| Crystal | Space group | Case | Functional | Remark | Result |
|---|---|---|---|---|---|
| Pd₄TiSc₃ | I4/mmm | - | r2SCAN | - | bulk modulus K 127 GPa |
| LiHgBO3 | C2/c | - | r2SCAN | - | bulk modulus K 70 GPa |
| ThAsTe | P4/nmm | - | r2SCAN+rVV10 | - | density of states at the Fermi level 0.21 per eV per atom |
| beta-calcium nitride | - | V_N center | DD-RSH-CAM | further charges may be stable | (2+/+) double donor level above the valence band 1.00 eV; (2+/+) double donor level below the conduction band 1.02 eV; (+/0) donor level above the valence band 2.00 eV; (+/0) donor level below the conduction band 0.02 eV |
| Zn₂MgLa₄ | R3̄m | - | r2SCAN | - | density of states at the Fermi level 1.02 per eV per atom |
| TaNiIrGa | I-4m2 | - | r2SCAN + spin-orbit coupling | - | orbital moment μL of Ni for spins parallel to the c axis 0.044 Bohr magnetons; m_orb(Ta) for M ∥ a -0.014 Bohr magnetons; m_orb(Ni) for M ∥ a 0.036 Bohr magnetons |
| MoTa | Pm3̄m | u: 3.0, double counting: fixed, bands: r2scan, kelvin: 600 | r2SCAN+DMFT at 600 K with U = 3 eV and a fixed double counting, paramagnetic | - | charge gap of the paramagnetic DMFT solution 0.0 eV; DMFT quasiparticle mass enhancement m*/mb 1.05; Sommerfeld coefficient γ per formula unit from DMFT 2.6 mJ/(mol K²); max. long-lived local moment mz (DMFT, PM phase) 0.11 Bohr magnetons; largest single-axis instantaneous local moment from dynamical mean-field theory 1.707 Bohr magnetons |
| Ag2InSn | P4/mmm | - | r2SCAN | - | DOS at EF with SOC 0.31 per eV per atom |
| face-centered cubic Ag(111)/rock-salt PaN(100) interface | - | - | r2SCAN+rVV10 | - | work of separation 1.91 J m⁻²; shortest distance across the interface 3.03 angstrom; interfacial contact potential 1.82 eV |
| Bi₂AcLi₂Cs | P3̄m1 | - | r2SCAN+rVV10 shifted to the HSE06 gap | - | ordinary refractive index at 589 nm 4.66; real part of the refractive index for E ∥ c at 589 nm 3.13 |
| MnCdS₂ | Cm | +1% (100) biaxial strain, out-of-plane dimension fixed | PBEsol | - | average nearest-neighbor distance 2.406 angstrom; d_min(Cd–first shell) 2.511 angstrom; longest Cd–X distance (X = first-shell neighbor) 2.541 angstrom |
| MgCu₂SiTe₄ | I4̄2m | Fe_Mg center | r2SCAN+rVV10 with HSE06 band edges | further charges may be stable | zero-phonon line for hole capture in charge state -1 1.27 eV; Franck–Condon shift for hole capture at charge -1 0.05 eV; emission peak energy for radiative hole capture in charge state -1 1.21 eV; spectral width of the emission at T = 300 K (h⁺ capture, initial q = -1) 0.12 eV |
| C₁₄H₁₆N₆O₂ | Cc | - | r2SCAN+rVV10 | - | n-type DOS effective mass 10 m_e; effective DOS Nc (T = 300 K) 8e+20 cm⁻³; energy of the next conduction band above the lowest one 0.00 eV; hole effective mass mh* 11 m_e; valence band DOS mass 6.0 m_e; valence-band effective DOS at 300 K 3.7e+20 cm⁻³ |
| Ag2ZnGa | I-4m2 | - | MACE-MPA-0 (machine-learned potential) | - | formation energy -0.03 eV per atom |
| pyrochlore gadolinium iridate | - | - | HSE06 | - | computed electronic band gap 0.00 eV |
| Ga₄Mn₂Ti | I4/mmm | - | r2SCAN | - | titanium electric field gradient (Vzz) 4.28 ×10²¹ V/m²; quadrupole asymmetry parameter for titanium 0.00; abs(CQ) for Ti 25.5 MHz; frequency of the uppermost Ti NQR line 5.47 MHz; manganese electric field gradient (Vzz) -5.84 ×10²¹ V/m²; quadrupole asymmetry parameter for manganese 0.00 |
| Si-Al-O-N glass (cation ratio Si:Al = 80:20, N/(N+O) = 0.75) | - | - | r2SCAN | a learned potential made the glass | low-frequency dielectric constant 7.82 |
| CaB₄S₇ | Pmn2₁ | V_B center, on the 4b lattice site at 0.25, 0.17, 0.39 | r2SCAN with HSE06 band edges | further charges may be stable | (3+/2+) triple donor level above the valence band 0.22 eV; (3+/2+) triple donor level below the conduction band 3.56 eV; (2+/+) double donor level above the valence band 0.69 eV; (2+/+) double donor level below the conduction band 3.08 eV; (+/-) transition level above the valence band 1.05 eV; (+/-) transition level below the conduction band 2.72 eV |
| PdPtZr₃Hf₃ | R3 | - | r2SCAN | - | elastic constant C33 160.4 GPa; elastic constant C44 46.16 GPa; VRH Poisson's ratio 0.397; isotropic aggregate VP 3.900 km s⁻¹; transverse acoustic velocity vT in polycrystalline form 1.612 km s⁻¹; elastic Debye temperature θD 200.2 K |
| SnAuLi | P6₃/mmc | - | r2SCAN | - | imaginary part of the interband dielectric function at 0.5 eV 42; imaginary part of the interband dielectric function at 0.75 eV 43; imaginary part of the interband dielectric function at 1 eV 24; imaginary part of the interband dielectric function at 1.25 eV 21; imaginary part of the interband dielectric function at 1.5 eV 22; imaginary part of the interband dielectric function at 2 eV 23 |
| SnAl₂ZnN₄ | Pm | (001) plane strained biaxially by +1% | r2SCAN | - | longest Al–X distance (X = first-shell neighbor) 2.016 angstrom; lattice strain perpendicular to the (001) planes -0.699 % |
| C₁₀H₁₀F₂N₆O₆ | P2₁/c | - | r2SCAN+rVV10 shifted to the HSE06 gap | - | direct absorption onset at α = 1 μm⁻¹ 4.33 eV; computed onset energy in excess of the band gap Eg 0.01 eV; direct absorption onset at α = 10 μm⁻¹ 4.33 eV; optical absorption coefficient for vertical transitions at a wavelength of 589 nm 0.00 per μm; ideal PCE at 0.5 μm absorber thickness (direct transitions only) 0.0 % |
| GaLuF₆ | Fm3̄m | - | r2SCAN | - | n(Lu 5d) per atom summed over filled states 0.9; lutetium 5d band centre (filled states only, valence band top at zero) -2.52 eV; n(Lu 4f) per atom summed over filled states 14; lutetium 4f band centre (filled states only, valence band top at zero) -0.29 eV; n(Ga 4s) per atom summed over filled states 0.4; gallium 4s band centre (filled states only, valence band top at zero) -5.69 eV |
| V₄Ag₃O₁₂ | P1 | - | HSE06 | - | maximum magnitude of the atomic-sphere moment μ(Ag) 0.47 Bohr magnetons; maximum magnitude of the atomic-sphere moment μ(O) 0.14 Bohr magnetons |
| BiGd₃O₆ | P3̄m1 | - | HSE06 | - | computed electronic band gap 3.48 eV |
| PuRbGe₂Br₈ | P1̄ | - | r2SCAN+rVV10 | - | me* 23.00 m_e |
| AlAgTeSe | I2₁2₁2₁ | (101)-oriented surface, Te-terminated, with Al beneath, from the bulk band edges | r2SCAN+rVV10 | - | surface ionization potential 5.77 eV |
| Pt₃Pd₂Ca | P6/mmm | - | r2SCAN | - | modulus of rigidity 73.1 GPa; elastic modulus 191 GPa; Poisson's coefficient ν 0.31; theoretical density 12.9 g/cm³; modulus of hydrostatic compression 165 GPa; AU 0.14 |
| PbMg₂SeS₂ | C2/m | - | MACE-MPA-0+D3(BJ) (machine-learned potential) | - | bulk modulus K 66 GPa |
| amorphous Sb33Ge30S37 | - | - | r2SCAN+rVV10 | a learned potential made the glass; this method failed its lab check; its conductivities tend to be low | κ at 300 K in the Allen-Feldman model 0.181 W/m-K; thermal diffusivity a (T = 300 K) 0.125 mm²/s |
| Sr₄SbBiO | I4mm | - | AM05 | - | hole eff. mass (directional harmonic avg.) 0.227 m_e |
| In₂ZnTi | P4/mmm | keeping the ScZnIn₂ lattice | HSE06 | doubtful: differences from other cells or methods may come from unequal k-meshes, smearings or other settings | lowest zone-centre optic mode frequency (negative when imaginary) 78.75 cm⁻¹ |